InCu3S2 [C2/m]
functional: r²SCAN+rVV10
remark: doubtful
hole eff. mass (directional harmonic avg.): 0.404 m_0

SrGe2BrCl5 [Cm]
functional: rVV10
hole eff. mass (directional harmonic avg.): 1.418 m_0
highest Γ-point phonon frequency of the simulation cell: 224.7 cm⁻¹

InGa3Ge4O14 [R-3m]
functional: r²SCAN+D3(BJ)
remark: doubtful
hole eff. mass (directional harmonic avg.): 1.098 m_0

6H-SiC [P63mc], +2.25% shear strain between [1-100] and [11-20]
functional: optB88-vdW
hole eff. mass (directional harmonic avg.): 0.715 m_0
lab value: SiC (6H, P63mc): hole mass = 1 m_e (p-type, Hall measurements)